When Ca23Zr4VO32 (space group Cmmm, #65) is calculated with r2SCAN0, the volume of the conventional unit cell (Z = 2) is 1703 Å³ and the volume per atom is 14.19 Å³. When PtF4 (space group I41md, #109) is calculated with PBEsol, the conventional cell volume is 259.1 Å³ and the number of formula units Z is 4. We ran r2SCAN+rVV10 on TlNdSiS4 (space group P21/m, #11) and found that its cell volume V (Z = 2) is 346.8 Å³. When GdB6 (space group Pm-3m, #221) is calculated with r2SCAN0, the cell volume V is 68.39 Å³, the number of formula units Z is 1 and the volume per atom is 9.770 Å³. When CrIr4 (space group I4/m, #87) is calculated with PBEsol, the unit-cell volume is 135.4 Å³ and the number of formula units Z is 2. We ran r2SCAN on Ti3Cr2N5 (space group Immm, #71) and found that its cell volume is 186.4 Å³, its number of atoms in the cell is 20 and its volume per atom is 9.318 Å³. We ran r2SCAN on Sr2YS3 (space group P-3m1, #164) and found that its unit cell volume (6 atoms) is 149.5 Å³. We ran r2SCAN on Y3Cd2Ga4Ge2 (space group P-3m1, #164) and found that its conventional cell volume (11 atoms) is 240.6 Å³ and its volume per atom is 21.87 Å³. When Sc3InN4 (space group Cmmm, #65) is calculated with optB88-vdW, the volume of the conventional unit cell is 191.1 Å³ and the number of formula units Z is 2. We ran PET-OMAD-S (machine-learned potential) on AlCu (space group P4/mmm, #123) and found that its unit cell volume (Z = 1) is 25.96 Å³. We ran r2SCAN on CrFeB (space group C2/m, #12) and found that its cell volume (Z = 4) is 112.7 Å³. We ran MEAM (force field) on MnFe2Co2 (space group P-1) and found that its unit cell volume is 115.8 Å³, its number of atoms in the cell is 10 and its volume per atom is 11.58 Å³.